According to DFT-r2SCAN, PtS₄Sc₆ (#63) has a calculated density of 4.79 g/cm3, an energy relative to the most stable decomposition products of 8 meV/atom, an atomization energy per atom of 5.61 eV atom⁻¹ and a density of states at the Fermi energy of 0.45 per eV per atom.

According to r2SCAN+rVV10, LaNbS₆Sc₂ (#2) has a calculated density of 4.00 g/cm3, an energy relative to the most stable decomposition products of 74 meV/atom and an atomization energy per atom of 5.83 eV atom⁻¹.

According to r2SCAN+rVV10, AgGaTe₃Zn (#122) has a calculated density of 5.89 g/cm3, an energy relative to the most stable decomposition products of 10 meV/atom and an atomization energy per atom of 2.94 eV atom⁻¹.

According to DFT-r2SCAN, Mg2Mn2Ta2O9 (P-3c1) has a calculated density of 6.56 g/cm3, an energy relative to the most stable decomposition products of -2 meV/atom and an atomization energy per atom of 6.23 eV atom⁻¹.

According to a learned potential, amorphous Ge₂₁As₉Te₄₇.₆Se₂₂.₄ has a mass density (ρ) of 4.923 g/cm3, a total atom concentration of 29.519 atoms/nm³ and a ⟨r⟩ of 2.581.

At the DFT-HSE06 level, AlGaMgSe₃Te (#1) shows a calculated density of 4.215 g/cm3, an avg. NN distance rNN of 2.461 Å, a unit-cell parameter a of 5.837 Å, a b-axis lattice constant of 5.940 Å, a c of 6.810 Å and an average of the 4 shortest interatomic distances from the Mg site of 2.639 Å.

At the DFT-r2SCAN level, Au₄La₂O₂Ti (#2) shows a calculated density of 11.33 g/cm3, an energy relative to the most stable decomposition products of 84 meV/atom, an atomization energy per atom of 5.25 eV atom⁻¹ and a density of states at the Fermi energy of 0.35 per eV per atom.

At the DFT-r2SCAN level, Ti2RuSi (P31m) shows a calculated density of 6.33 g/cm3, an energy relative to the most stable decomposition products of 29 meV/atom, an atomization energy per atom of 5.91 eV atom⁻¹ and a density of states at the Fermi energy of 0.33 per eV per atom.

At the DFT-r2SCAN level, Ac2SiO5 (P21/c) shows a calculated density of 7.28 g/cm3, an energy relative to the most stable decomposition products of -53 meV/atom and an atomization energy per atom of 6.83 eV atom⁻¹.

At the DFT-r2SCAN level, TlSe-type In₀.₅Ga₀.₅Te (#140) (NSP calculation) shows a calculated density of 5.88 g/cm3 and an atomization energy per atom of 2.70 eV atom⁻¹.

At the DFT-r2SCAN level, Al₄CoNiRh₂ (#123) shows a calculated density of 7.231 g/cm3, an avg. NN distance rNN of 2.505 Å, a unit-cell parameter a of 4.149 Å, a c of 5.755 Å and an average of the 8 shortest interatomic distances from the Rh site of 2.566 Å.

According to r2SCAN+rVV10, Cu₃P₂Ti (#166) has a calculated density of 6.27 g/cm3, an energy relative to the most stable decomposition products of 93 meV/atom, an atomization energy per atom of 4.48 eV atom⁻¹ and a density of states at the Fermi energy of 0.23 per eV per atom.

At the DFT-r2SCAN level, Ba₂Li₂S₄SeZr (#12) shows a calculated density of 3.981 g/cm3, an avg. NN distance rNN of 2.601 Å, a unit-cell parameter a of 13.76 Å, a b-axis lattice constant of 4.040 Å, a c of 10.01 Å and a lattice parameter β (conventional cell) of 118.3 °.

At the r2SCAN+rVV10 level, Au₂BaGeTe₄ (#23) shows a calculated density of 7.05 g/cm3.

According to r2SCAN+rVV10, FK₂S₂V (#164) has a calculated density of 2.97 g/cm3, an energy relative to the most stable decomposition products of 24 meV/atom and an atomization energy per atom of 4.18 eV atom⁻¹.

At the r2SCAN+rVV10 level, BiHgLi₂ (#216) shows a calculated density of 7.83 g/cm3, an energy relative to the most stable decomposition products of 185 meV/atom, an atomization energy per atom of 1.87 eV atom⁻¹ and a density of states at the Fermi energy of 0.65 per eV per atom.